{"formula": "P3RbZn4", "sg": "R-3m, no. 166", "xc": "LAK", "formation energy [eV per atom]": -0.45}
{"formula": "AlIrNiTa", "sg": "P4mm, no. 99", "xc": "r2SCAN", "formation energy [eV per atom]": -0.65}